Calculated properties

TaPd6Au5 (space group Cmmm, No. 65) was studied in r2SCAN, where its volume of the unit cell equals 385.7 Å³ and its number of formula units Z equals 2. CdTlAs (space group Pnma) was studied in r2SCAN, where its volume of the unit cell (12 atoms) equals 307.9 Å³. Within PET-OMAD-S (machine-learned potential), PdSeS (space group P2_1/c, No. 14) is found to have a volume of the unit cell of 241.0 Å³ and a number of atoms in the cell of 12. Within OFR2, AuGePSe (space group R3m, No. 160) is found to have a volume of the conventional unit cell (hexagonal axes) of 270.4 Å³ and a number of atoms in the cell of 12. Within r2SCAN+rVV10, Sr3Sn2S7 (space group Pbam, No. 55) is found to have a unit-cell volume (Z = 2) of 582.7 Å³ and a volume per atom of 24.28 Å³. Within r2SCAN, CsKGe2Br6 (space group Pm) is found to have a unit cell volume (10 atoms) of 365.1 Å³. Within r2SCAN+rVV10, La2ThO (space group P4/nmm, No. 129) is found to have a unit-cell volume of 202.9 Å³, a number of formula units Z of 2 and a volume per atom of 25.36 Å³. Within HSE06, KBO2 (space group Cmc21) is found to have a unit cell volume (16 atoms) of 235.4 Å³. Within GFN1-xTB (tight binding), wurtzite GaP (space group P63mc) is found to have a unit cell volume of 90.16 Å³ and a number of formula units Z of 2. Within r2SCAN, TlAs2O6 (space group P-31m) is found to have a conventional cell volume of 229.0 Å³, a number of atoms in the cell of 18 and a volume per atom of 12.72 Å³. CsRbSb2F8 (space group C2) was studied in PBEsol, where its cell volume equals 492.0 Å³, its number of formula units Z equals 2 and its volume per atom equals 20.50 Å³. CsInBr3 (space group Fm-3m, No. 225) was studied in r2SCAN+rVV10, where its unit-cell volume (40 atoms) equals 1479 Å³. Within HSE12, β-tin elemental silicon is found to have a conventional cell volume of 59.91 Å³, a number of atoms in the cell of 4 and a volume per atom of 14.98 Å³. Within PBEsol, TaW2C2 (space group C2/m, No. 12) is found to have a unit cell volume of 117.6 Å³ and a number of atoms in the cell of 10. Cu2Ag5 (space group C2/m, No. 12) was studied in r2SCAN, where its unit cell volume equals 219.6 Å³ and its number of atoms in the cell equals 14. Within MACE-MPA-0 (machine-learned potential), Ni3Sb (space group Pm-3m, No. 221) is found to have a unit cell volume of 51.68 Å³ and a number of atoms in the cell of 4.